Calculated properties

Fr2ZnF4 (I4/mmm) by r2SCAN shifted to the HSE06 gap + spin-orbit coupling -> direct-transition absorption onset at α = 1 × 10⁴ cm⁻¹ 6.88 eV, calculated energy difference ΔE (absorption onset minus band gap) 0.50 eV, direct-transition absorption onset at α = 10 × 10⁴ cm⁻¹ 7.63 eV, 589 nm absorption coefficient due to k-conserving transitions 0.00 per μm, ideal PCE at 0.5 μm absorber thickness (direct transitions only) 0.0 %
Ni2Ge in contact with Ge(100) by r2SCAN with HSE06 band edges -> n-type barrier height 0.667 eV, p-type barrier height -0.0142 eV
Zr2InN (R-3m) by HSE12s -> average DOS within approximately ±0.2 eV of the Fermi level 0.391 states/eV per atom, mean Fermi velocity ⟨v_F⟩ 4.460 10⁵ m/s
Zr3O3N2 (Cmcm) by DFT (r2SCAN) -> zirconium phonon band centre 226 1/cm, oxygen phonon band centre 410 1/cm, nitrogen phonon band centre 547 1/cm
ordered Ba0.25Ca0.75Al2 (P3m1) by PET-OMat-S (machine-learned potential) -> B_0 49 GPa
AgCu2NbSe4 (P-42m), Se vacancy defect by DD-RSH-CAM -> (+/0) donor level above the valence band 0.44 eV, donor ionization energy (+/0) 2.03 eV, acceptor ionization energy (0/-) 2.24 eV, (0/-) acceptor level below the conduction band 0.23 eV
La2Pd4InGe3 (P-4m2) by DFT (r2SCAN) -> resistivity × MFP, worst axis 24.1 ×10⁻¹⁶ Ω m²
Y2Ni3AuSn4 (P-4m2) by DFT (r2SCAN) -> orbital-resolved DOS at E_F for Y 4d (eV⁻¹ per Y atom) 0.58, orbital-resolved DOS at E_F for Ni 3d (eV⁻¹ per Ni atom) 0.46, orbital-resolved DOS at E_F for Au 5d (eV⁻¹ per Au atom) 0.095, orbital-resolved DOS at E_F for Sn 5s (eV⁻¹ per Sn atom) 0.036, orbital-resolved DOS at E_F for Sn 5p (eV⁻¹ per Sn atom) 0.27
SrGaGe (P63/mmc) by r2SCAN+rVV10 -> r2SCAN+rVV10 work of adhesion W_ad with Cu(111) 2.27 J/m2
La2Pd5Ga4 (Fmmm) by DFT (r2SCAN) -> average partial charge on lanthanum by Bader partitioning 1.60 e, average partial charge on palladium by Bader partitioning -0.78 e, average partial charge on gallium by Bader partitioning 0.18 e
NbZnGa (Amm2) by DFT (r2SCAN) -> C11 258 GPa, C12 101 GPa, C13 101 GPa, C22 298 GPa, C23 80.8 GPa, C33 311 GPa
BaY4Si5O17 (P2_1/m), H interstitial defect, in the growth that favours it most by r2SCAN with HSE06 band edges -> midgap formation energy 1.23 eV